Simulation summary

We ran r²SCAN+rVV10 on (NH<sub>4</sub>)<sub>2</sub>SO<sub>4</sub> [Pnma] and found that its energy spacing of the two uppermost valence bands is 0.00 eV.

When CsTaBr<sub>6</sub> [F-43m] is calculated with r²SCAN+rVV10, the energy spacing of the two uppermost valence bands is 0.00 eV.

When C<sub>11</sub>H<sub>17</sub>ClO<sub>2</sub> [P-1] is calculated with r²SCAN+rVV10, the energy spacing of the two uppermost valence bands is 0.07 eV.

We ran DFT (r2SCAN) on BaYGe<sub>4</sub>N<sub>7</sub> [P6<sub>3</sub>mc] and found that its energy spacing of the two uppermost valence bands is 0.02 eV.

When Ba<sub>2</sub>LaTaO<sub>6</sub> [R-3] is calculated with DFT (r2SCAN), the energy spacing of the two uppermost valence bands is 0.01 eV.

We ran r²SCAN+rVV10 on C<sub>8</sub>H<sub>16</sub>N<sub>2</sub>S<sub>4</sub> [P2<sub>1</sub>/c] and found that its energy spacing of the two uppermost valence bands is 0.00 eV.

When RaSrBr<sub>4</sub> [R-3m] is calculated with r²SCAN+rVV10, the energy spacing of the two uppermost valence bands is 0.16 eV.

When BaBiSe<sub>3</sub> [P2<sub>1</sub>2<sub>1</sub>2<sub>1</sub>] is calculated with r²SCAN+rVV10, the energy spacing of the two uppermost valence bands is 0.00 eV.

We ran DFT (r2SCAN) on NaLi<sub>2</sub>YSb<sub>2</sub> [P-3m1] and found that its energy spacing of the two uppermost valence bands is 0.37 eV.

We ran DFT (r2SCAN) on LiSr<sub>2</sub>IO<sub>6</sub> [C2/m] and found that its energy spacing of the two uppermost valence bands is 0.01 eV.

We ran r²SCAN+rVV10 on C22H18CdN8O8 [P-1] and found that its energy spacing of the two uppermost valence bands is 0.00 eV.

We ran r²SCAN+rVV10 on NaAgCaBr4 [Imma] and found that its energy spacing of the two uppermost valence bands is 0.00 eV.

When Ba2Cd(BO3)2 [C2/m] is calculated with DFT (r2SCAN), the energy spacing of the two uppermost valence bands is 0.09 eV.

We ran r²SCAN+rVV10 on Tl<sub>2</sub>ThTe<sub>3</sub> [C2/m] and found that its energy spacing of the two uppermost valence bands is 0.42 eV.

We ran DFT (r2SCAN) on K<sub>4</sub>MgU<sub>3</sub>O<sub>12</sub> [Im-3m] and found that its energy spacing of the two uppermost valence bands is 0.00 eV.

When Cs<sub>3</sub>AgMg<sub>2</sub>Cl<sub>8</sub> [P-3m1] is calculated with r²SCAN+rVV10, the energy spacing of the two uppermost valence bands is 0.00 eV.